{"formula": "CuPd₅Te₈", "sg": "F4̄3m, #216", "xc": "r2SCAN+rVV10", "elastic stiffness constant C11 [GPa]": 101, "elastic stiffness constant C12 [GPa]": 70.2, "elastic stiffness constant C44 [GPa]": 17.8}
{"formula": "Pb(AsF6)F", "sg": "P-1", "xc": "r2SCAN+rVV10", "elastic stiffness constant C45 [GPa]": 1.5, "elastic stiffness constant C46 [GPa]": 1.7, "elastic stiffness constant C56 [GPa]": 2.8}
{"formula": "Ca₃Au₄In₂Ga₂", "sg": "P3̄m1, #164", "xc": "DFT-r2SCAN", "elastic stiffness constant C11 [GPa]": 115, "elastic stiffness constant C12 [GPa]": 54.7, "elastic stiffness constant C13 [GPa]": 46.8, "elastic stiffness constant C33 [GPa]": 65.4, "elastic stiffness constant C44 [GPa]": 20.7, "elastic stiffness constant C14 [GPa]": 1.9}
{"formula": "BaRh₂Ga₅", "sg": "Immm, #71", "xc": "DFT-r2SCAN", "elastic stiffness constant C44 [GPa]": 31.7, "elastic stiffness constant C55 [GPa]": 28.1, "elastic stiffness constant C66 [GPa]": 44.4}
{"formula": "Ba₄Pd", "sg": "P2/m, #10", "xc": "r2SCAN+rVV10", "elastic stiffness constant C46 [GPa]": 0.3}
{"formula": "NdMoReO₈", "sg": "P2₁/c, #14", "xc": "DFT-r2SCAN", "elastic stiffness constant C11 [GPa]": 44.4, "elastic stiffness constant C12 [GPa]": 17.4, "elastic stiffness constant C13 [GPa]": 20.7, "elastic stiffness constant C22 [GPa]": 36.8, "elastic stiffness constant C23 [GPa]": 6.1, "elastic stiffness constant C33 [GPa]": 77.0}
{"formula": "Zr₃CoAl₃Sn₂", "sg": "P6̄2m, #189", "xc": "DFT-r2SCAN", "elastic stiffness constant C11 [GPa]": 174, "elastic stiffness constant C12 [GPa]": 81.8, "elastic stiffness constant C13 [GPa]": 71.0, "elastic stiffness constant C33 [GPa]": 202, "elastic stiffness constant C44 [GPa]": 88.5}
{"formula": "Li2O2", "sg": "C2/m", "xc": "DFT-r2SCAN", "elastic stiffness constant C11 [GPa]": 117, "elastic stiffness constant C12 [GPa]": 59.1, "elastic stiffness constant C13 [GPa]": 38.3, "elastic stiffness constant C22 [GPa]": 127, "elastic stiffness constant C23 [GPa]": 37.2, "elastic stiffness constant C33 [GPa]": 146}
{"formula": "LuOs₃B₂", "sg": "P6/mmm, #191", "xc": "DFT-r2SCAN", "elastic stiffness constant C11 [GPa]": 436, "elastic stiffness constant C12 [GPa]": 225, "elastic stiffness constant C13 [GPa]": 178, "elastic stiffness constant C33 [GPa]": 487, "elastic stiffness constant C44 [GPa]": 164}
{"formula": "Ba₂SrBi₂", "sg": "P3̄m1, #164", "xc": "r2SCAN+rVV10", "elastic stiffness constant C11 [GPa]": 44.3, "elastic stiffness constant C12 [GPa]": 24.7, "elastic stiffness constant C13 [GPa]": 17.1, "elastic stiffness constant C33 [GPa]": 41.2, "elastic stiffness constant C44 [GPa]": 14.8, "elastic stiffness constant C14 [GPa]": -4.7}
{"formula": "Sc₂GeSi", "sg": "P2₁/m, #11", "xc": "DFT-r2SCAN", "elastic stiffness constant C44 [GPa]": 102, "elastic stiffness constant C55 [GPa]": 72.1, "elastic stiffness constant C66 [GPa]": 54.9, "elastic stiffness constant C15 [GPa]": -19.7, "elastic stiffness constant C25 [GPa]": 17.3, "elastic stiffness constant C35 [GPa]": -0.4}
{"formula": "La6As3P2Se", "sg": "C2/m", "xc": "r2SCAN+rVV10", "elastic stiffness constant C11 [GPa]": 168, "elastic stiffness constant C12 [GPa]": 27.7, "elastic stiffness constant C13 [GPa]": 31.6, "elastic stiffness constant C22 [GPa]": 133, "elastic stiffness constant C23 [GPa]": 65.8, "elastic stiffness constant C33 [GPa]": 128}
{"formula": "Co₈Cu", "sg": "I4/mmm, #139", "xc": "DFT-r2SCAN", "elastic stiffness constant C11 [GPa]": 379, "elastic stiffness constant C12 [GPa]": 62.3, "elastic stiffness constant C13 [GPa]": 170, "elastic stiffness constant C33 [GPa]": 280, "elastic stiffness constant C44 [GPa]": 144, "elastic stiffness constant C66 [GPa]": 37.4}
{"formula": "Ca₂Te₂O₇", "sg": "Cm, #8", "xc": "DFT-r2SCAN", "remark": "elastically unstable", "elastic stiffness constant C11 [GPa]": 190, "elastic stiffness constant C12 [GPa]": 14.8, "elastic stiffness constant C13 [GPa]": 27.4, "elastic stiffness constant C22 [GPa]": 39.7, "elastic stiffness constant C23 [GPa]": 4.3, "elastic stiffness constant C33 [GPa]": 90.6}
{"formula": "TiNbMo", "sg": "P3m1", "xc": "DFT-r2SCAN", "elastic stiffness constant C11 [GPa]": 231, "elastic stiffness constant C12 [GPa]": 171, "elastic stiffness constant C13 [GPa]": 145, "elastic stiffness constant C33 [GPa]": 227, "elastic stiffness constant C44 [GPa]": 76.0, "elastic stiffness constant C14 [GPa]": 9.1}
{"formula": "C₂H₁₂BI₃N₂", "sg": "P2₁/m, #11", "xc": "r2SCAN+rVV10", "elastic stiffness constant C46 [GPa]": 1.3}
{"formula": "V₁₂Pt₃Al", "sg": "Pmmm, #47", "xc": "DFT-r2SCAN", "elastic stiffness constant C44 [GPa]": 96.7, "elastic stiffness constant C55 [GPa]": 96.7, "elastic stiffness constant C66 [GPa]": 87.0}
{"formula": "Sr₂MoO₅", "sg": "C2/m, #12", "xc": "DFT-r2SCAN", "remark": "elastically unstable", "elastic stiffness constant C11 [GPa]": 71.4, "elastic stiffness constant C12 [GPa]": 36.3, "elastic stiffness constant C13 [GPa]": 15.5, "elastic stiffness constant C22 [GPa]": 81.5, "elastic stiffness constant C23 [GPa]": 9.4, "elastic stiffness constant C33 [GPa]": 63.6}
{"formula": "Sc₃NiZn₈", "sg": "R3m, #160", "xc": "DFT-r2SCAN", "elastic stiffness constant C11 [GPa]": 174, "elastic stiffness constant C12 [GPa]": 65.8, "elastic stiffness constant C13 [GPa]": 54.3, "elastic stiffness constant C33 [GPa]": 156, "elastic stiffness constant C44 [GPa]": 51.0, "elastic stiffness constant C14 [GPa]": -7.4}
{"formula": "CaNb₂O₄", "sg": "Pbcm, #57", "xc": "DFT-r2SCAN", "elastic stiffness constant C44 [GPa]": 34.7, "elastic stiffness constant C55 [GPa]": 133, "elastic stiffness constant C66 [GPa]": 62.0}
{"formula": "Ti₄Sn₂CP", "sg": "P3̄m1, #164", "xc": "DFT-r2SCAN", "elastic stiffness constant C11 [GPa]": 206, "elastic stiffness constant C12 [GPa]": 88.3, "elastic stiffness constant C13 [GPa]": 81.5, "elastic stiffness constant C33 [GPa]": 236, "elastic stiffness constant C44 [GPa]": 93.8, "elastic stiffness constant C14 [GPa]": 9.4}
{"formula": "cesium neodymium tetraphosphate", "sg": "P2₁, #4", "xc": "DFT-r2SCAN", "elastic stiffness constant C11 [GPa]": 97.8, "elastic stiffness constant C12 [GPa]": 35.6, "elastic stiffness constant C13 [GPa]": 27.8, "elastic stiffness constant C22 [GPa]": 90.8, "elastic stiffness constant C23 [GPa]": 33.8, "elastic stiffness constant C33 [GPa]": 78.0}
{"formula": "GaCrS3", "sg": "Pnma", "xc": "DFT-r2SCAN", "elastic stiffness constant C11 [GPa]": 54.6, "elastic stiffness constant C12 [GPa]": 20.7, "elastic stiffness constant C13 [GPa]": 36.6, "elastic stiffness constant C22 [GPa]": 131, "elastic stiffness constant C23 [GPa]": 16.8, "elastic stiffness constant C33 [GPa]": 66.3}
{"formula": "eta-carbide Mo₃Co₃C", "xc": "DFT-r2SCAN", "elastic stiffness constant C11 [GPa]": 414, "elastic stiffness constant C12 [GPa]": 162, "elastic stiffness constant C44 [GPa]": 88.9}